With r2SCAN, we obtain for rhombohedral RbAlC₂O₆ [R-3, no. 148] a cell volume (hexagonal axes) of 365.5 Å³, a number of atoms in the cell of 30 and a volume per atom of 12.18 Å³. With r2SCAN+rVV10, we obtain for monoclinic C₇H₇LiO₄ [P2₁/c, no. 14] a volume of the unit cell of 719.0 Å³, a number of atoms in the cell of 76 and a volume per atom of 9.460 Å³. Calculations on rhombohedral Sr₄As₂BrI [R-3m, no. 166] with SevenNet-0 (machine-learned potential) yield a conventional cell volume (hexagonal axes) of 840.5 Å³ and a number of formula units Z of 3. With LDA, we obtain for trigonal ZrSeTe [P-3m1, no. 164] a unit cell volume of 151.0 Å³ and a number of formula units Z of 2. With r2SCAN, we obtain for rhombohedral Ge₉C₅ [R3m, no. 160] a unit cell volume (hexagonal axes, Z = 3) of 617.5 Å³. With PBE, we obtain for NbVZn6 [P4/mmm] a conventional cell volume (8 atoms) of 116.6 Å³ and a volume per atom of 14.58 Å³. Calculations on rhombohedral SnC₁₂Si [R3m, no. 160] with PET-OMat-S (machine-learned potential) yield a volume of the conventional unit cell (hexagonal axes) of 327.8 Å³ and a number of formula units Z of 3. With r2SCAN, we obtain for CaAuGa3 [I4mm] a unit cell volume of 198.4 Å³ and a number of atoms in the cell of 10. Calculations on rhombohedral Sc₂AsPO₆ [R3m, no. 160] with r2SCAN+D3(BJ) yield a unit cell volume (hexagonal axes) of 425.9 Å³ and a number of atoms in the cell of 30. Calculations on pretulite (ScPO₄) with PBEsol yield a volume of the unit cell (Z = 4) of 250.9 Å³ and a volume per atom of 10.46 Å³. With MACE-MPA-0 (machine-learned potential), we obtain for rhombohedral GeSnC₂ [R3m, no. 160] a conventional cell volume (hexagonal axes) of 180.9 Å³ and a number of formula units Z of 3. Calculations on hexagonal Sc₂Co₃Fe [P6₃/mmc, no. 194] with r2SCAN (remark: doubtful) yield a unit cell volume (12 atoms) of 168.3 Å³. Calculations on tetragonal TlSrF₅ [P4/mmm, no. 123] with optB86b-vdW yield a unit cell volume of 91.63 Å³ and a number of formula units Z of 1. With SevenNet-l3i5 (machine-learned potential), we obtain for Ge3N4 [P31c] a unit cell volume of 357.3 Å³, a number of formula units Z of 4 and a volume per atom of 12.76 Å³. Calculations on Na4PdIn3O8 [C2/m] with r2SCAN yield a unit cell volume (Z = 2) of 388.8 Å³. With GAM, we obtain for tetragonal LaAu₂Cd₂ [I4/mmm, no. 139] a cell volume V (10 atoms) of 260.5 Å³. With HSE06, we obtain for BaRh2Sn [R-3m] a volume of the unit cell (hexagonal axes, 12 atoms) of 296.4 Å³ and a volume per atom of 24.70 Å³. With r2SCAN, we obtain for orthorhombic YZrNi₂ [Amm2, no. 38] a unit cell volume (8 atoms) of 144.8 Å³. Calculations on cubic Ca₂C [Fm-3m, no. 225] with PET-OMAD-S (machine-learned potential) yield a volume of the conventional unit cell of 236.9 Å³ and a number of formula units Z of 4. With rev-vdW-DF2, we obtain for PtMo2Se2Te4 [P-6m2] a volume of the unit cell of 224.0 Å³ and a number of formula units Z of 1. With PBEsol, we obtain for tetragonal Ti₃Ni [P4/mmm, no. 123] a cell volume V of 58.79 Å³, a number of atoms in the cell of 4 and a volume per atom of 14.70 Å³. With PBEsol, we obtain for orthorhombic MoAu [Cmme, no. 67] a cell volume of 129.4 Å³ and a number of formula units Z of 4. With PET-OMat-S (machine-learned potential), we obtain for trigonal PbSiGe₂ [P3m1, no. 156] a unit-cell volume (Z = 2) of 218.3 Å³. Calculations on Pb2FeO2F2 [I4/mmm] with HSE06 yield a unit-cell volume of 219.5 Å³ and a number of formula units Z of 2. With revPBE, we obtain for 1T-TiSe2 [P-3m1] (remark: it relaxed far from the starting structure) a unit-cell volume (3 atoms) of 100.6 Å³. With MACE-MPA-0 (machine-learned potential), we obtain for rhombohedral CdZn₅S₆ [R3m, no. 160] a volume of the unit cell (hexagonal axes, Z = 3) of 761.0 Å³ and a volume per atom of 21.14 Å³. Calculations on trigonal Bi₆Te₅Se [P3m1, no. 156] with PBE+D3(BJ) yield a conventional cell volume (Z = 1) of 394.3 Å³ and a volume per atom of 32.86 Å³. With PBEsol, we obtain for monoclinic MgCd₃Hg₂Te₆ [C2, no. 5] a cell volume V of 823.4 Å³, a number of formula units Z of 2 and a volume per atom of 34.31 Å³. With r2SCAN, we obtain for tetragonal La₂Ni₄ZnGe₃ [P-4m2, no. 115] a conventional cell volume (Z = 1) of 170.3 Å³. With r2SCAN+SOC, we obtain for rhombohedral La₂IrAg [R-3m, no. 166] a cell volume V (hexagonal axes, 12 atoms) of 347.9 Å³. Calculations on orthorhombic SrY₂S₃ [Immm, no. 71] with r2SCAN-L yield a conventional cell volume (Z = 2) of 271.1 Å³ and a volume per atom of 22.59 Å³. With HSEsol, we obtain for orthorhombic HfRhP [Pnma, no. 62] a conventional cell volume (12 atoms) of 174.5 Å³.